DFT results

We ran HSE06 hybrid DFT on CsYZnTe3 [Cmcm] (temperature: 300) and found that its phonon thermal conductivity along c at 300 K from Boltzmann transport calculations with the HSE06 hybrid functional is 0.80 W m-1 K-1.
We ran HSE06 hybrid DFT on CdGa4Sb4S [R3m] (temperature: 300) and found that its phonon thermal conductivity along c at 300 K from Boltzmann transport calculations with the HSE06 hybrid functional is 9.04 W m-1 K-1.
We ran HSE06 hybrid DFT on perovskite LaWN3 (temperature: 300) and found that its phonon thermal conductivity along c at 300 K from Boltzmann transport calculations with the HSE06 hybrid functional is 6.65 W m-1 K-1.
When AlSiAsO5 [C2/c] (temperature: 300) is calculated with HSE06 hybrid DFT, the phonon thermal conductivity along c at 300 K from Boltzmann transport calculations with the HSE06 hybrid functional is 3.37 W m-1 K-1.
When Al2O3 [Pnma] (temperature: 300, grain: 20) is calculated with HSE06 hybrid DFT, the phonon thermal conductivity along c at 300 K from Boltzmann transport calculations with the HSE06 hybrid functional is 21.83 W m-1 K-1. Experimentally, Al2O3 (phase not stated) has a thermal conductivity of 0.35 W/(cm K) (along c, 298 K).
We ran HSE06 hybrid DFT on Ag2CuSbS4 [I-42m] (temperature: 300) and found that its phonon thermal conductivity along c at 300 K from Boltzmann transport calculations with the HSE06 hybrid functional is 0.95 W m-1 K-1.